PET-MAD-S 1.6 (machine-learned potential) run on TiCu3S4 [I-42m, No. 121] finished: volume of the conventional unit cell = 290.8 Å³, number of formula units Z = 2
r2SCAN run on TiNbMo [P-3m1, No. 164] finished: unit cell volume (Z = 2) = 100.1 Å³
PBE+D3(BJ) run on PdTaNbS6 [Cm, No. 8] finished: unit cell volume = 333.9 Å³, number of atoms in the cell = 18
MACE-MPA-0 (a learned potential that was trained on PBE), at its own relaxed structure and not DFT's run on Ni3S4 [Fd-3m, No. 227] finished: cell volume V = 850.1 Å³, number of formula units Z = 8